First-principles data

According to PBE, Na2MnO3 [C2/m] (remark: not the ground state) has a cell volume V of 256.8 Å³, a number of atoms in the cell of 24 and a volume per atom of 10.70 Å³.

At the PET-OMat-S (machine-learned potential) level, RbYCr2O6 [P4/mmm] shows a cell volume V of 115.7 Å³ and a number of atoms in the cell of 10.

At the r2SCAN level, Mo6Ni16Ge7 [Fm-3m] shows a cell volume V of 1428 Å³ and a number of atoms in the cell of 116.

According to MACE-MPA-0 (machine-learned potential), Li3Lu2ScSe6 [P-31m] has a cell volume V (12 atoms) of 264.0 Å³.

According to r2SCAN+rVV10, KBa3Hf2Nb2O12 [R-3m] has a cell volume V (hexagonal axes) of 829.8 Å³ and a number of atoms in the cell of 60.

According to r2SCAN, LiPdO2 [C2/m] has a cell volume V (Z = 2) of 79.52 Å³.

At the r2SCAN+rVV10 level, PoO(TeO3) [Pca21] shows a cell volume V of 360.0 Å³ and a number of formula units Z of 4.

According to EAM (force field), Fe2Pt3Ni3 [P-4m2] has a cell volume V (Z = 1) of 97.39 Å³.

At the MACE-MPA-0 (machine-learned potential) level, Ti3VO6 [R3] shows a cell volume V (hexagonal axes) of 320.8 Å³ and a number of atoms in the cell of 30.

At the r2SCAN level, Cs2SnI4Cl2 [I4/mmm] shows a cell volume V of 759.1 Å³, a number of atoms in the cell of 18 and a volume per atom of 42.17 Å³.

According to PET-MAD-S 1.6+D3(BJ) (machine-learned potential), Li2YBiS4 [C2/m] has a cell volume V of 326.3 Å³ and a number of atoms in the cell of 16.

At the HISS+SOC level, Ta4AlW5 [P4/mmm] shows a cell volume V (Z = 1) of 164.6 Å³ and a volume per atom of 16.46 Å³.